Simulation summary

compound, symmetry, functional, result
Au12In3Ga, "P4/mmm, No. 123", r2SCAN meta-GGA, mean atomic volume 18.1 Å³ per atom
La3Ge6N11, P4bm, r2SCAN meta-GGA, "maximum TSM electromechanical coupling k² 3.1 %; largest thin-film piezoelectric coefficient e_31,f 0.25 C m⁻²; (e_31,f²/ε)_max 0.37 GPa"
Ga4As3N, "P-43m, No. 215", r2SCAN meta-GGA, D_calc 5.54 g/cc; energy relative to the most stable decomposition products 221 meV per atom; cohesive energy 3.38 eV per atom; density of states at the Fermi energy 0.05 per eV per atom
(NH4)2Cu(PO3F)2·2H2O, C2/m, r2SCAN+U+rVV10, distance to the convex hull 10 meV per atom; D_calc 2.39 g/cc